Simulation summary

At the r2SCAN meta-GGA level, LaRhGeF (#129) shows a bare conduction-electron plasma energy E_p of 2.66 eV, a lowest bare plasma energy over all polarisations of 0.60 eV, a lowest-energy plasmon of 13.12 eV, an interband threshold energy E_ib of 0.53 eV, a solar absorptance at zero transmittance of 55 % and a daylight transmission at 10 nm thickness of 29 %. At the r2SCAN meta-GGA level, Y6Mg23Zn (#225) shows a bare conduction-electron plasma energy E_p of 2.64 eV, a lowest-energy plasmon of 11.31 eV, a localised surface plasmon Q factor (−ε_1/ε_2) for 633 nm light of 0.55, a solar absorptance at zero transmittance of 30 %, a daylight transmission at 10 nm thickness of 23 % and an average interband ε₂ between 800 and 2500 nm of 52. At the r2SCAN meta-GGA level, double perovskite Ba2DyReO6 shows a bare conduction-electron plasma energy E_p of 1.73 eV, a lowest-energy plasmon of 0.93 eV, a width of the transparency window above the plasmon of 0.29 eV, a solar absorptance at zero transmittance of 78 %, a daylight transmission at 10 nm thickness of 97 % and an average interband ε₂ between 800 and 2500 nm of 2.5. According to r2SCAN meta-GGA, Mg3PdZn2 (#65) has a bare conduction-electron plasma energy E_p of 7.20 eV, a lowest bare plasma energy over all polarisations of 6.62 eV, a lowest-energy plasmon of 12.04 eV, a localised surface plasmon Q factor (−ε_1/ε_2) for 633 nm light of 1.5, a solar absorptance at zero transmittance of 19 % and a daylight transmission at 10 nm thickness of 22 %.